Computed values

According to an optimally tuned hybrid (PBE-based, with a spin-orbit correction), CaGeF6 in R-3 has a calculated excess of the least direct gap over the band gap, by the optimally tuned hybrid of 0.05 eV.
At the an optimally tuned hybrid (PBE-based, with a spin-orbit correction) level, perovskite potassium zinc fluoride in Pm-3m, No. 221 shows a calculated excess of the least direct gap over the band gap, by the optimally tuned hybrid of 1.62 eV.
According to an optimally tuned hybrid (PBE-based, with a spin-orbit correction), Ag2MgSiS4 in Pmn2_1, No. 31 has a calculated excess of the least direct gap over the band gap, by the optimally tuned hybrid of 0.00 eV.
At the an optimally tuned hybrid (PBE-based, with a spin-orbit correction) level, Cu3SbSe3 in Pnma, No. 62 shows a calculated excess of the least direct gap over the band gap, by the optimally tuned hybrid of 0.20 eV.